[r²SCAN] orthorhombic Ba2InGaO5 (Imma): density = 6.33 g/cc, energy above the convex hull of competing phases = -28 meV per atom, cohesive energy Ec = 5.09 eV/atom
[r2SCAN+rVV10] SrHgCdF6 (P-6): theoretical band gap = 3.33 eV
[GGA-PBEsol] TaMoN2 (P-6m2): K0 = 365 GPa
[r2SCAN+U] vanadium dioxide(M2) (C2/m): formation energy per atom = -2.46 eV/atom [experiment: VO2 (P21/c): formation enthalpy -717.6 kJ/mol (298.15 K)]
[GGA-PBE] orthorhombic TlBaCl3 (Pnma): net magnetization = 0.00 μ_B/atom
[r²SCAN] hexagonal ZrBeC (P-6m2): density = 5.97 g/cc, energy above the convex hull of competing phases = 39 meV per atom, cohesive energy Ec = 6.37 eV/atom, DOS at EF = 0.05 per eV per atom
[GGA-PBEsol] Nb2InC MAX phase (P63/mmc): basal-plane ρe-ph at 300 K = 17.61 micro-ohm cm, c-axis electron-phonon resistivity at 300 K = 33.43 micro-ohm cm, λep = 0.330, conduction-electron mean free path at 300 K = 7.460 nm
[HSE] HgWO4 (I41/a): theoretical Eg (direct) = 3.58 eV
[AM05] rhombohedral CaBi2SnO6 (R-3), -0.75% (0001) biaxial strain: me* = 0.55 m_e
[PET-MAD-S 1.6 (machine-learned potential)] trigonal SbAl2P2As (P3m1): lowest optical-branch frequency at the BZ center (negative for an imaginary mode) = 51.35 cm⁻¹
[the Bethe-Salpeter equation (on r2SCAN's bands)] monoclinic Hg3SO4 (Cm): Eb^BSE (lowest singlet exciton) = 0.311 eV, energy offset ΔE of the lowest optically bright exciton from the lowest singlet state = 0.000 meV
[r²SCAN] orthorhombic barium monoferrite (Fmmm): density = 4.53 g/cc, cohesive energy Ec = 5.28 eV/atom [experiment: BaFe2O4 (hexagonal, P63/mmc): density 4.78 g/cm³ (298 K, X-ray)]
[r2SCAN+rVV10] Tl2Hg3Ge2Se8 (P222): modulus of rigidity (G) = 14 GPa, Young's modulus = 37 GPa
[r²SCAN] tetragonal ditantalum silicide (I4/mcm): ρ × λ parallel to the c axis = 14.60 10⁻¹⁶ Ω m²
[PET-OMAD-S (machine-learned potential)] Heusler ScPd2In (Fm-3m): polycrystalline longitudinal elastic wave velocity vl = 4.398 km s⁻¹, transverse elastic wave velocity in the polycrystal = 2.039 km s⁻¹, elastic Debye temperature θD = 265.8 K
[r2SCAN linear response, mean field] orthorhombic Sr2CrRuO6 (Cmc2_1), transition: Curie: mean-field TC from linear-response exchange parameters = 1052 K